Simulation summary

HSE06 hybrid DFT predicts that NbOCl₃ (niobium(V) oxychloride) in P4₂/mnm has a computed band gap of 3.54 eV. r²SCAN+rVV10 gives K₂BaNpS₄ in P2/m a computed band gap of 0.90 eV. r2SCAN meta-GGA predicts that a (100) slab of ordered Ge₀.₁₂₅Si₀.₈₇₅ in P4̄3m has a surface energy of 1.57 J/m². r2SCAN meta-GGA gives Ta₃N₅ (tritantalum pentanitride) in Cmcm a density of 9.95 g/cm³, an energy above competing phases of -114 meV/atom and a cohesive energy of 7.25 eV/atom. Measurements on it find a density of 9.85 g/cm³. r²SCAN+U gives BaCoF₄ in I4/mcm a Curie Weiss temperature of 0.38 K. r²SCAN+rVV10 predicts that ordered Cd₀.₅Zn₀.₅Te in P3m1 has an energy above hull of 25 meV/atom, a cohesive energy of 2.51 eV/atom, a density of 5.74 g/cm³ and a formation energy with spin-orbit coupling of -0.492 eV/atom. r²SCAN+rVV10 gives amorphous Si53B47 oxynitride with 25% N (remark: a learned potential made the glass; the cells have voids) a mean Born charge (B) of 2.10 e, a mean Born charge (N) of -1.92 e, a mean Born charge (O) of -1.66 e and a mean Born charge (Si) of 3.26 e. r2SCAN meta-GGA gives ordered Hf₀.₈Ti₀.₂N in I4/m a log moment slope with log volume of 6.12 and a hydrostatic bulk modulus of 274 GPa. r²SCAN+rVV10 predicts that Sn₅Se₄ in P2₁/c has a bulk over shear modulus of 2.57, a longitudinal sound speed of 2.68 km/s, a transverse sound speed of 1.36 km/s, a mean sound speed of 1.52 km/s, a Debye temperature of 148 K and a minimum lattice thermal conductivity of 0.32 W/(m K). r2SCAN meta-GGA predicts that antiperovskite MgCo₃C has a density of 6.62 g/cm³, a cohesive energy of 4.63 eV/atom and a states at Fermi level of 0.38 per eV per atom. r²SCAN+rVV10 gives CuCF₆ in I4/mcm a computed band gap of 1.90 eV. r2SCAN meta-GGA predicts that BeBCN₃ in P6₃/m has a mean electron mass of 0.39 electron masses. r2SCAN meta-GGA predicts that Zr₄C₂O in C2/m has a unscreened plasma energy of free electrons of 3.18 eV, a least unscreened plasma energy over polarisations of 2.45 eV, a lowest plasmon of 15.77 eV, a sunlight absorbed by an opaque piece of 52 %, a daylight through a 10 nm film of 34 % and a width of hyperbolic range of 0.00 eV. vdW-DF-C09 predicts that Ta₂GaGe in P6₃/mmc has an energy of formation of 0.09 eV per atom. r2SCAN meta-GGA predicts that Cu₂Au₆In in C2/m has a states at the Fermi level per eV per atom of its element (Cu 3d) of 0.095, a states at the Fermi level per eV per atom of its element (Au 5d) of 0.074, a states at the Fermi level per eV per atom of its element (In 5s) of 0.11 and a states at the Fermi level per eV per atom of its element (In 5p) of 0.40. rev-vdW-DF2 predicts that Mg₂Ge₅ZnO₈ in P4mm (pressure: 2 GPa) has a median energy of the optical transitions of 5.042 eV.